First-principles data

Y2Ru2O7 (Fd-3m) by r²SCAN -> average linear coefficient of thermal expansion (CTE) at 100 K 3.4 ppm/K, average linear coefficient of thermal expansion (CTE) at 200 K 6.1 ppm/K, average linear coefficient of thermal expansion (CTE) at 300 K 7.6 ppm/K, average linear coefficient of thermal expansion (CTE) at 400 K 8.3 ppm/K, average linear coefficient of thermal expansion (CTE) at 500 K 8.7 ppm/K, average linear coefficient of thermal expansion (CTE) at 700 K 9.1 ppm/K
Ba3FeUSe6 (R-3c) by r2SCAN+rVV10 -> second-order elastic constant C11 83.8 GPa, second-order elastic constant C12 31.5 GPa, second-order elastic constant C13 28.8 GPa, second-order elastic constant C33 111 GPa, second-order elastic constant C44 27.4 GPa, second-order elastic constant C14 1.6 GPa
Ba7Zr(BO3)6 (R-3) by r²SCAN -> cV(298 K) 0.397 J/(g K)
TaFe4In (F-43m) by r²SCAN -> fractional change in magnetic moment per fractional change in volume 1.11, B 164 GPa
chalcopyrite CdSiSb2, V(Sb) center, under the most favorable growth conditions for the defect by r2SCAN+rVV10 with HSE06 band edges (remark: further charges may be stable) -> defect formation energy ΔHD,q (q = 0, EF = EV) 1.88 eV, defect formation energy ΔHD,q (q = -1, EF = EV) 1.90 eV, defect formation energy ΔHD,q (q = -2, EF = EV) 2.72 eV, defect formation energy ΔHD,q (q = -3, EF = EV) 3.84 eV
Ti2NbAl3 (Cmmm) by r²SCAN -> interband ε2 averaged over 800–2500 nm 32
Cr2ZrGeS6 (Fdd2) by r2SCAN+rVV10 -> compression modulus 60 GPa
Ti3ON (R3c) by r²SCAN -> interband ε2 averaged over 800–2500 nm 33